When Au<sub>3</sub>NbSe<sub>4</sub> in P-43m, No. 215 is calculated with r2SCAN+rVV10, the conventional cell volume is 215.9 Å³ and the number of atoms in the cell is 8. We ran RPBE on GaSi<sub>2</sub>VO<sub>8</sub> in I-4m2, No. 119 and found that its conventional cell volume is 237.8 Å³ and its number of formula units Z is 2. When Co<sub>3</sub>CuN in Pm-3m, No. 221 is calculated with vdW-DF-C09, the conventional cell volume is 50.33 Å³, the number of atoms in the cell is 5 and the volume per atom is 10.07 Å³. When Zr<sub>2</sub>AlB in R-3m, No. 166 is calculated with DFT-r2SCAN, the conventional cell volume (hexagonal axes) is 220.2 Å³ and the number of atoms in the cell is 12. We ran PBE+U on Cs<sub>2</sub>FeNiF<sub>6</sub> in R3m, No. 160 and found that its conventional cell volume (hexagonal axes) is 1018 Å³ and its number of atoms in the cell is 60. When SrPtAl<sub>3</sub> in I4mm, No. 107 is calculated with TPSS, the conventional cell volume (10 atoms) is 207.2 Å³ and the volume per atom is 20.72 Å³. We ran DFT-r2SCAN on CaPd<sub>3</sub>P<sub>2</sub> in P-3m1, No. 164 and found that its conventional cell volume is 102.8 Å³ and its number of atoms in the cell is 6. When GeSi5 in I-4m2 is calculated with GFN1-xTB (tight binding), the conventional cell volume (Z = 2) is 268.1 Å³. We ran DFT-r2SCAN on Mg<sub>3</sub>GeN in Pm-3m, No. 221 and found that its conventional cell volume (Z = 1) is 76.06 Å³. We ran SOGGA on Sr2ScBiO6 in R-3 and found that its conventional cell volume (hexagonal axes) is 411.0 Å³ and its number of formula units Z is 3. We ran DFT-r2SCAN on FeGa<sub>3</sub> in P4<sub>2</sub>/mnm, No. 136 and found that its conventional cell volume (Z = 4) is 248.3 Å³. We ran DFT-PBEsol on ZrCo<sub>3</sub>Ge<sub>2</sub>Si<sub>2</sub> in Pm, No. 6 and found that its conventional cell volume (Z = 1) is 107.5 Å³. When body-centered cubic W is calculated with MS2, the conventional cell volume (2 atoms) is 31.24 Å³ and the volume per atom is 15.62 Å³. We ran DFT (LDA) on vulcanite (CuTe) in Pmmn and found that its conventional cell volume (Z = 2) is 84.68 Å³. When SnNb2S6 in P-3m1 is calculated with PBE+D3(BJ), the conventional cell volume is 177.6 Å³ and the number of atoms in the cell is 9. When SrLa<sub>2</sub>O<sub>4</sub> in I-42d, No. 122 is calculated with DFT-r2SCAN, the conventional cell volume is 429.8 Å³, the number of formula units Z is 4 and the volume per atom is 15.35 Å³.